{"formula": "Li2BaAs2", "sg": "I4/mmm", "xc": "HSE06", "cell volume [Å³]": 218.0, "number of formula units Z": 2, "volume per atom [Å³]": 21.80}
{"formula": "BrCl2CsPb perovskite", "sg": "P4/mmm, No. 123", "xc": "PET-MAD-S 1.6+D3(BJ) (machine-learned potential)", "unit cell volume (5 atoms) [Å³]": 188.4}
{"formula": "Sr3Ga2Al4", "sg": "P-6m2", "xc": "r²SCAN", "volume of the conventional unit cell (Z = 2) [Å³]": 490.5}
{"formula": "CuGaNi3Zr", "sg": "R3m, No. 160", "xc": "r²SCAN", "cell volume (hexagonal axes, 18 atoms) [Å³]": 233.2}
{"formula": "AlCsMgTe3", "sg": "C2/c, No. 15", "xc": "r2SCAN+rVV10", "cell volume [Å³]": 3587, "number of atoms in the cell": 96, "volume per atom [Å³]": 37.36}
{"formula": "InSiTi", "sg": "Cmcm, No. 63", "xc": "PET-OMAD-S (machine-learned potential)", "unit cell volume [Å³]": 204.6, "number of atoms in the cell": 12, "volume per atom [Å³]": 17.05}
{"formula": "ilmenite-type CaO3Sn", "xc": "SevenNet-0 (machine-learned potential)", "cell volume (hexagonal axes) [Å³]": 415.7, "number of atoms in the cell": 30}
{"formula": "Li2PbPuSe4", "sg": "P2/m, No. 10", "xc": "r²SCAN", "volume of the unit cell (8 atoms) [Å³]": 197.1}
{"formula": "NaFe4Sb12", "sg": "Im-3", "xc": "r²SCAN", "unit cell volume [Å³]": 783.7, "number of formula units Z": 2}
{"formula": "Ca2MgZn4In3", "sg": "P-4m2", "xc": "r²SCAN", "cell volume V [Å³]": 224.0, "number of atoms in the cell": 10, "volume per atom [Å³]": 22.40}
{"formula": "2H-LiNbS2", "sg": "P63/mmc", "xc": "rev-vdW-DF2", "conventional cell volume [Å³]": 127.1, "number of atoms in the cell": 8, "volume per atom [Å³]": 15.88}
{"formula": "GeS6Si2", "sg": "C2/c, No. 15", "xc": "r²SCAN", "unit-cell volume [Å³]": 825.1, "number of formula units Z": 4, "volume per atom [Å³]": 22.92}
{"formula": "orthorhombic perovskite InO3Pr", "xc": "r2SCAN+rVV10", "cell volume (Z = 4) [Å³]": 274.8, "volume per atom [Å³]": 13.74}
{"formula": "Mg7O8Zn", "sg": "R-3m, No. 166", "xc": "PBEsol", "unit-cell volume (hexagonal axes) [Å³]": 450.3, "number of formula units Z": 3}
{"formula": "C6H4ClNO2", "sg": "P1, No. 1", "xc": "rVV10", "conventional cell volume (14 atoms) [Å³]": 152.3}
{"formula": "ZrCuAl5", "sg": "P4/mmm", "xc": "PBEsol", "cell volume V (Z = 1) [Å³]": 115.2}
{"formula": "HfO6PbSc2", "sg": "R3, No. 146", "xc": "r²SCAN", "cell volume (hexagonal axes) [Å³]": 390.6, "number of atoms in the cell": 30}
{"formula": "InBN2", "sg": "P-6m2", "xc": "LDA", "conventional cell volume (Z = 1) [Å³]": 56.33}
{"formula": "ThPtSi3", "sg": "I4mm", "xc": "r²SCAN", "volume of the conventional unit cell [Å³]": 178.3, "number of atoms in the cell": 10, "volume per atom [Å³]": 17.83}
{"formula": "LaMnSi", "sg": "P4/nmm, No. 129", "xc": "PBEsol", "volume of the conventional unit cell [Å³]": 118.4, "number of formula units Z": 2}
{"formula": "Ce2Mo3O12", "sg": "P-421m", "xc": "r²SCAN", "unit cell volume (34 atoms) [Å³]": 630.4}
{"formula": "BCHf2", "sg": "Cmcm, No. 63", "xc": "r²SCAN", "cell volume V [Å³]": 205.4, "number of atoms in the cell": 16}
{"formula": "Cu2ZnZrSe4", "sg": "I-42m", "xc": "PBEsol", "cell volume (16 atoms) [Å³]": 360.9}
{"formula": "AlLaPtRh", "sg": "Cmcm, No. 63", "xc": "r²SCAN", "cell volume V [Å³]": 324.0, "number of atoms in the cell": 16}
{"formula": "InSc2Te", "sg": "R-3m, No. 166", "xc": "r²SCAN", "volume of the conventional unit cell (hexagonal axes, 12 atoms) [Å³]": 303.0}
{"formula": "CoMn3O4", "sg": "Pm, No. 6", "xc": "r2SCAN+U", "volume of the conventional unit cell [Å³]": 103.6, "number of atoms in the cell": 8}
{"formula": "KLaO4Ti", "sg": "P4/nmm, No. 129", "xc": "HSE06", "unit cell volume (14 atoms) [Å³]": 198.2, "volume per atom [Å³]": 14.16}
{"formula": "Al5Ti3", "sg": "Pmmm, No. 47", "xc": "r²SCAN", "conventional cell volume [Å³]": 126.6, "number of atoms in the cell": 8}
{"formula": "tetragonal HfO3Sr", "xc": "PBEsol", "unit cell volume [Å³]": 268.8, "number of formula units Z": 4}
{"formula": "TaTiW2", "sg": "Fm-3m, No. 225", "xc": "r²SCAN", "cell volume (128 atoms) [Å³]": 2107}
{"formula": "Ag2MoTe4", "sg": "I-42m, No. 121", "xc": "rev-vdW-DF2", "unit cell volume (14 atoms) [Å³]": 428.6, "volume per atom [Å³]": 30.61}
{"formula": "ZrNi2Si2", "sg": "P4/nmm", "xc": "r²SCAN", "unit cell volume (Z = 2) [Å³]": 135.1}